Computed values

Calculations on Cu2HgZn2Si2Te8 (P-4) with DFT-HSE06 yield a unit-cell volume (Z = 1) of 437.2 Å³.
Calculations on orthorhombic AuBiCl4 (Cmmm, orthorhombic) with SevenNet-0+D3(BJ) (machine-learned potential) yield a unit-cell volume (Z = 2) of 349.1 Å³ and a volume per atom of 29.09 Å³.
Calculations on monoclinic Ta2SiO7 (C2/c, monoclinic) with DFT-r2SCAN yield a unit-cell volume (Z = 4) of 484.0 Å³.
Calculations on rock salt SnS with DFT-r2SCAN yield a unit-cell volume of 194.9 Å³ and a number of atoms in the cell of 8.